Computed values

r2SCAN predicts that In5MnY in P4/mmm has a formation energy relative to the convex hull of 0.0 meV atom⁻¹, an E_coh of 3.09 eV/atom, a N(E_F) of 0.39 per eV per atom, a γ_bare of 6.44 mJ/(mol K²) and a calculated density of 7.19 g cm⁻³.

r2SCAN gives Cu2Pd4Pt3 in C2/m a formation energy relative to the convex hull of 13 meV atom⁻¹, an E_coh of 4.67 eV/atom, a N(E_F) of 1.02 per eV per atom, a γ_bare of 21.78 mJ/(mol K²), a calculated density of 14.66 g cm⁻³ and a spin-orbit-corrected formation energy per atom of -0.087 eV/atom.

r2SCAN gives MgZr2Zn3 in P4/mmm a formation energy relative to the convex hull of 60 meV atom⁻¹, an E_coh of 3.15 eV/atom, a N(E_F) of 0.58 per eV per atom, a γ_bare of 8.22 mJ/(mol K²) and a calculated density of 6.21 g cm⁻³.

r2SCAN gives AsRuZr in Pnma a formation energy relative to the convex hull of 0.0 meV atom⁻¹, an E_coh of 5.90 eV/atom, a N(E_F) of 0.62 per eV per atom, a γ_bare of 4.41 mJ/(mol K²) and a calculated density of 8.98 g cm⁻³.